Pb3SnS4 (R-3m), at 8 GPa
functional: DFT (PBEsol)
frequency of the lowest Γ-point optical mode (negative values denote imaginary frequencies): 51.95 cm-1

Na2SrPbI6 (R3)
functional: PBEsol+D3
frequency of the lowest Γ-point optical mode (negative values denote imaginary frequencies): 25.04 cm-1